formula; space group; theory; remark; result
Au5Ge; Cmmm; r2SCAN meta-GGA; elastically unstable; "single-crystal elastic constant C11 161 GPa; single-crystal elastic constant C12 130 GPa; single-crystal elastic constant C13 88.8 GPa; single-crystal elastic constant C22 209 GPa; single-crystal elastic constant C23 119 GPa; single-crystal elastic constant C33 152 GPa"
NiRhIr6; P4/mmm; r2SCAN meta-GGA; -; "single-crystal elastic constant C11 538 GPa; single-crystal elastic constant C12 238 GPa; single-crystal elastic constant C13 237 GPa; single-crystal elastic constant C33 534 GPa; single-crystal elastic constant C44 229 GPa; single-crystal elastic constant C66 228 GPa"
CaAl₂Ge₂O₈; P3̄; r2SCAN meta-GGA; -; "single-crystal elastic constant C11 181 GPa; single-crystal elastic constant C12 85.9 GPa; single-crystal elastic constant C13 55.5 GPa; single-crystal elastic constant C33 157 GPa; single-crystal elastic constant C44 32.5 GPa; single-crystal elastic constant C14 1.2 GPa"
Zr₂RuAl₃; P6₃/mmc; r2SCAN meta-GGA; -; "single-crystal elastic constant C11 249 GPa; single-crystal elastic constant C12 86.7 GPa; single-crystal elastic constant C13 89.6 GPa; single-crystal elastic constant C33 279 GPa; single-crystal elastic constant C44 109 GPa"
Ag₃RuF₇; Cm; r2SCAN meta-GGA; -; "single-crystal elastic constant C44 19.8 GPa; single-crystal elastic constant C55 19.6 GPa; single-crystal elastic constant C66 18.6 GPa; single-crystal elastic constant C15 23.1 GPa; single-crystal elastic constant C25 14.8 GPa; single-crystal elastic constant C35 17.6 GPa"
C7H7IO2; P21; r2SCAN+rVV10; -; single-crystal elastic constant C46 3.0 GPa
Lu₃Mn₃Ga₂Si; P6̄2m; r2SCAN meta-GGA; -; "single-crystal elastic constant C11 151 GPa; single-crystal elastic constant C12 32.0 GPa; single-crystal elastic constant C13 59.2 GPa; single-crystal elastic constant C33 140 GPa; single-crystal elastic constant C44 84.7 GPa"
Ag₅Bi; Cmmm; r2SCAN meta-GGA; -; "single-crystal elastic constant C44 23.3 GPa; single-crystal elastic constant C55 33.7 GPa; single-crystal elastic constant C66 23.5 GPa"
LiNb₄O₆; Pmmm; r2SCAN meta-GGA; -; "single-crystal elastic constant C11 471 GPa; single-crystal elastic constant C12 72.7 GPa; single-crystal elastic constant C13 83.3 GPa; single-crystal elastic constant C22 467 GPa; single-crystal elastic constant C23 101 GPa; single-crystal elastic constant C33 326 GPa"
(H3O)NO3; Pna21; r2SCAN+rVV10; -; "single-crystal elastic constant C11 27.9 GPa; single-crystal elastic constant C12 10.2 GPa; single-crystal elastic constant C13 3.0 GPa; single-crystal elastic constant C22 31.5 GPa; single-crystal elastic constant C23 10.2 GPa; single-crystal elastic constant C33 56.6 GPa"
Y₃RuZn₂; Cmmm; r2SCAN meta-GGA; -; "single-crystal elastic constant C44 41.5 GPa; single-crystal elastic constant C55 42.2 GPa; single-crystal elastic constant C66 33.3 GPa"
Ca₂Au₂In₃Al; Cm; r2SCAN meta-GGA; -; "single-crystal elastic constant C11 115 GPa; single-crystal elastic constant C12 40.5 GPa; single-crystal elastic constant C13 36.2 GPa; single-crystal elastic constant C22 123 GPa; single-crystal elastic constant C23 58.9 GPa; single-crystal elastic constant C33 99.8 GPa"